Calculated properties

With r²SCAN, we obtain for LiMnBr4 [#82] a unit cell volume of 374.3 Å³, a number of atoms in the cell of 12 and a volume per atom of 31.19 Å³.
Calculations on Sb2Se3 [Pnma] with PBE+D3(BJ) yield a unit cell volume of 528.1 Å³ and a number of atoms in the cell of 20.
With r²SCAN, we obtain for wurtzite boron arsenide a unit cell volume of 54.78 Å³ and a number of formula units Z of 2.
Calculations on ScRe3N6 [#8] with r²SCAN yield a unit cell volume (Z = 2) of 230.4 Å³.